First-principles data

V2GeC (R3m, #160) | DFT (r2SCAN) | bulk modulus: 201 GPa [experimental value: V2GeC (MAX phase, P63/mmc): bulk modulus 165 GPa]
MgAg4Ga (P4/mmm, #123) | DFT (r2SCAN) | bulk modulus: 85 GPa
MgIn3SnP5 (C222_1, #20) | r2SCAN+rVV10 | bulk modulus: 68 GPa
Ag2MgF5 (Pbcn, #60) | DFT (r2SCAN) | bulk modulus: 38 GPa
4Hb-TaS2 (P63/mmc) | r2SCAN+rVV10 | bulk modulus: 52 GPa
Ru6Al5Pb (Cmmm, #65) | PET-MAD-S 1.6 (machine-learned potential) | bulk modulus: 197 GPa
Sc2Mg2Pt3 (R-3m, #166) | DFT (r2SCAN) | bulk modulus: 109 GPa
Sr4Sn4As3P (Cm, #8) | MACE-MPA-0 (machine-learned potential) | bulk modulus: 32 GPa
La2AgIn (Fm-3m) | DFT (r2SCAN) | bulk modulus: 50 GPa
Ta3Mn7FeAl (P3m1) | DFT (r2SCAN) | bulk modulus: 116 GPa
Ho2Ge2O7 (Fd-3m, #227) | DFT (r2SCAN) | bulk modulus: 223 GPa
Nb3Mo4 (R-3m, #166) | DFT (r2SCAN) | bulk modulus: 230 GPa